Calculations on S1 Se1 Si1 (space group Ima2) (under 6 GPa pressure) with HSE06+D3 yield a lowest Γ-point phonon frequency excluding acoustic modes (imaginary reported as negative) of 107.9 1/cm.

With PBEsol, we obtain for O3 W1 (space group Pbcm) (under uniaxial strain of -1.5% in the [100] direction) a lowest Γ-point phonon frequency excluding acoustic modes (imaginary reported as negative) of -94.02 1/cm.

Calculations on Cl2 Cu1 K1 (space group I-42d) ((001) biaxial strain, ε = +0.75%) with r2SCAN yield a lowest Γ-point phonon frequency excluding acoustic modes (imaginary reported as negative) of 47.05 1/cm, a one-third of the trace of the high-frequency dielectric tensor of 3.134 and a directionally averaged long-wavelength refractive index of 1.770.

With PBEsol, we obtain for Ba2 F6 Zn1 (space group P-3m1) (under uniaxial strain of +0.75% in the [0001] direction) a lowest Γ-point phonon frequency excluding acoustic modes (imaginary reported as negative) of -63.41 1/cm, a one-third of the trace of the high-frequency dielectric tensor of 2.770, a directionally averaged long-wavelength refractive index of 1.664 and an optical birefringence (extraordinary minus ordinary) of -0.002.